Calculated properties

We ran r²SCAN+rVV10 on C16H28Cu4I4N4O2S2 (P-1) and found that its B0 is 14 GPa. When HfZrNbTe2 (hafnium zirconium niobium telluride) (I4mm) is calculated with r²SCAN+rVV10, the B0 is 57 GPa. We ran r²SCAN on the Ti-Rh-Ga compound Ti3Rh2Ga3 (P-62m) and found that its B0 is 150 GPa. When Ag3NbSeTe3 (R3m) is calculated with MACE-MPA-0+D3(BJ) (machine-learned potential), the B0 is 26 GPa. We ran r²SCAN on RuFeNiMgO6 (R3) and found that its B0 is 182 GPa. When GdB6 (gadolinium boride) (Pm-3m) is calculated with PBEsol, the B0 is 174 GPa. When it is measured, the bulk modulus is 190 GPa (single crystal, 298 K, X-ray compression). We ran r²SCAN on Hf6CoGa2 (P-62m) and found that its B0 is 127 GPa. We ran r²SCAN on Mo6Ni6C (Fd-3m) and found that its B0 is 282 GPa. We ran r²SCAN on YIrAl5 (P4/mmm) and found that its B0 is 107 GPa. When alpha-Y2Si2O7 (P-1) is calculated with r²SCAN, the B0 is 137 GPa. Experiment gives Y2Si2O7 (γ, P21/c) a bulk modulus of 112 GPa (ceramic). We ran r²SCAN on CrZr30TiO15N33 (P1) and found that its B0 is 198 GPa. When Co4B2H (I-42m) is calculated with r²SCAN, the B0 is 264 GPa. When Co3InAl2 (P4/mmm) is calculated with HSEsol, the B0 is 195 GPa. We ran r²SCAN on CsH2PO2 (Pnma) and found that its B0 is 12 GPa. When Cd3BeSeTe3 (Amm2) is calculated with r²SCAN, the B0 is 47 GPa. We ran PBEsol on YCo2Si2 (yttrium cobalt silicide) (I4/mmm) and found that its B0 is 160 GPa.